Calculated properties

With r²SCAN+rVV10, we obtain for cobalt ditelluride (#186) a formation energy of -0.16 eV/atom. In the lab, CoTe2 (Pnnm) shows a formation enthalpy of -19.5 kcal/mol, or -0.282 eV/atom (measured at 603-723 K, corrected to 298 K with estimated heat capacity change, emf cell).
With DFT-r2SCAN, we obtain for YScAu6 intermetallic (#25) an elastic constant C44 of 48.7 GPa, an elastic constant C55 of 26.7 GPa and an elastic constant C66 of 30.9 GPa.